DFT results

r2SCAN+rVV10 predicts that a-Sb₅₉Te₄₁ (at.%) (remark: a learned potential made the glass; this method failed its lab check; its conductivities tend to be low) has an Allen-Feldman thermal conductivity at 600 K of 0.165 W/(m K).
r2SCAN+rVV10 predicts that a-Ge₂₉Sb₁₈S₅₃ (at.%) (remark: a learned potential made the glass; this method failed its lab check; its conductivities tend to be low) has an Allen-Feldman thermal conductivity at 100 K of 0.163 W/(m K), an Allen-Feldman thermal conductivity at 150 K of 0.181 W/(m K), an Allen-Feldman thermal conductivity at 200 K of 0.190 W/(m K), an Allen-Feldman thermal conductivity at 250 K of 0.194 W/(m K), an Allen-Feldman thermal conductivity at 400 K of 0.200 W/(m K) and an Allen-Feldman thermal conductivity at 500 K of 0.202 W/(m K).
r2SCAN+rVV10 gives a-Ge₄₀Sb₉Te₅₁ (at.%) (remark: a learned potential made the glass; this method failed its lab check; its conductivities tend to be low) an Allen-Feldman thermal conductivity at 600 K of 0.176 W/(m K).
r2SCAN+rVV10 gives a-Al₂O₃–SiO₂–TiO₂–BaO (29 mol% Al₂O₃, 45.2 mol% SiO₂, 16.8 mol% TiO₂, 9 mol% BaO) (remark: a learned potential made the glass; this method failed its lab check; its conductivities tend to be low) an Allen-Feldman thermal conductivity at 100 K of 0.423 W/(m K), an Allen-Feldman thermal conductivity at 150 K of 0.606 W/(m K), an Allen-Feldman thermal conductivity at 200 K of 0.737 W/(m K), an Allen-Feldman thermal conductivity at 250 K of 0.832 W/(m K), an Allen-Feldman thermal conductivity at 400 K of 0.997 W/(m K) and an Allen-Feldman thermal conductivity at 500 K of 1.05 W/(m K).
r2SCAN+rVV10 gives a-As₂₂Te₄₉S₂₉ (at.%) (remark: a learned potential made the glass; this method failed its lab check; its conductivities tend to be low) an Allen-Feldman thermal conductivity at 600 K of 0.142 W/(m K).
r2SCAN+rVV10 predicts that a-SnO₂-ZnO (molar ratio 73:27) (remark: a learned potential made the glass; this method failed its lab check; its conductivities tend to be low) has an Allen-Feldman thermal conductivity at 100 K of 0.445 W/(m K), an Allen-Feldman thermal conductivity at 150 K of 0.593 W/(m K), an Allen-Feldman thermal conductivity at 200 K of 0.695 W/(m K), an Allen-Feldman thermal conductivity at 250 K of 0.767 W/(m K), an Allen-Feldman thermal conductivity at 400 K of 0.879 W/(m K) and an Allen-Feldman thermal conductivity at 500 K of 0.912 W/(m K).
r2SCAN+rVV10 predicts that a-As₈Te₆₀S₃₂ (at.%) (remark: a learned potential made the glass; this method failed its lab check; its conductivities tend to be low) has an Allen-Feldman thermal conductivity at 100 K of 0.135 W/(m K), an Allen-Feldman thermal conductivity at 150 K of 0.140 W/(m K), an Allen-Feldman thermal conductivity at 200 K of 0.143 W/(m K), an Allen-Feldman thermal conductivity at 250 K of 0.144 W/(m K), an Allen-Feldman thermal conductivity at 400 K of 0.145 W/(m K) and an Allen-Feldman thermal conductivity at 500 K of 0.145 W/(m K).
r2SCAN+rVV10 gives a-ZnO–ZrO₂–Ga₂O₃–SnO₂ (53.3 mol% ZnO, 30.4 mol% ZrO₂, 8.7 mol% Ga₂O₃, 7.6 mol% SnO₂) (remark: a learned potential made the glass; this method failed its lab check; its conductivities tend to be low) an Allen-Feldman thermal conductivity at 100 K of 0.487 W/(m K), an Allen-Feldman thermal conductivity at 150 K of 0.654 W/(m K), an Allen-Feldman thermal conductivity at 200 K of 0.768 W/(m K), an Allen-Feldman thermal conductivity at 250 K of 0.846 W/(m K), an Allen-Feldman thermal conductivity at 400 K of 0.966 W/(m K) and an Allen-Feldman thermal conductivity at 500 K of 1.00 W/(m K).
r2SCAN+rVV10 gives a-ZrO₂–La₂O₃–HfO₂–Nb₂O₅ (48.4 mol% ZrO₂, 18.5 mol% La₂O₃, 24.2 mol% HfO₂, 8.9 mol% Nb₂O₅) (remark: a learned potential made the glass; this method failed its lab check; its conductivities tend to be low) an Allen-Feldman thermal conductivity at 600 K of 0.966 W/(m K).
r2SCAN+rVV10 gives a-Al₂O₃–ZrO₂ (62.6 mol% Al₂O₃, 37.4 mol% ZrO₂) (remark: a learned potential made the glass; this method failed its lab check; its conductivities tend to be low) an Allen-Feldman thermal conductivity at 600 K of 1.56 W/(m K).